Calculated properties

Calculations on SrTl(111) [Pm-3m]/Ba<sub>3</sub>P<sub>2</sub>O<sub>8</sub>(0001) [R-3m] with r2SCAN+rVV10 with HSE06 band edges (remark: this method failed a lab check: a barrier's change between two metals on one substrate) yield an n-SBH of 1.65 eV and a p-SBH of 5.41 eV.
With HSE06, we obtain for rhombohedral PbHg<sub>4</sub>Se<sub>2</sub>Te<sub>3</sub> [R3m] a calculated E<sub>g</sub> of 0.00 eV.